When MoFe4Ni15 (P4/mmm) is calculated with r²SCAN+SOC, the m$_L$(Mo) with spins along the c direction is -0.012 Bohr magnetons.

When VMgF$_5$ (P2$_1$/c, monoclinic) is calculated with r²SCAN+SOC, the orbital moment μ$_L$ of V for b-axis magnetisation is -0.039 Bohr magnetons.

We ran r²SCAN+SOC on Ru$_2$FeTa$_3$ (Cmmm, orthorhombic) and found that its orbital moment μ$_L$ of Fe for b-axis magnetisation is 0.081 Bohr magnetons, its orbital moment μ$_L$ of Ru for b-axis magnetisation is 0.003 Bohr magnetons, its m$_L$(Fe) with spins along the a direction is 0.079 Bohr magnetons and its m$_L$(Ru) with spins along the a direction is 0.004 Bohr magnetons.

When InVRh$_2$ (P4/mmm, tetragonal) is calculated with r²SCAN+SOC, the orbital moment μ$_L$ of V for b-axis magnetisation is -0.002 Bohr magnetons and the m$_L$(V) with spins along the a direction is 0.006 Bohr magnetons.

We ran r²SCAN+SOC on TiCr$_2$O$_4$ (I4$_1$/amd, tetragonal) and found that its m$_L$(Cr) with spins along the c direction is -0.029 Bohr magnetons.

When C15 YFe2 (Fd-3m) is calculated with r²SCAN+SOC, the m$_L$(Y) with spins along the a direction is -0.006 Bohr magnetons and the m$_L$(Fe) with spins along the a direction is 0.038 Bohr magnetons.

When In$_4$RhCoSr$_2$ (Amm2, orthorhombic) is calculated with r²SCAN+SOC, the orbital moment μ$_L$ of Co for b-axis magnetisation is 0.098 Bohr magnetons, the orbital moment μ$_L$ of Rh for b-axis magnetisation is 0.004 Bohr magnetons, the m$_L$(Co) with spins along the a direction is 0.095 Bohr magnetons and the m$_L$(Rh) with spins along the a direction is 0.003 Bohr magnetons.

When Zn$_3$CoZr$_2$ (R$\bar{3}$m, rhombohedral) is calculated with r²SCAN+SOC, the m$_L$(Co) with spins along the c direction is 0.080 Bohr magnetons and the m$_L$(Co) with spins along the a direction is 0.080 Bohr magnetons.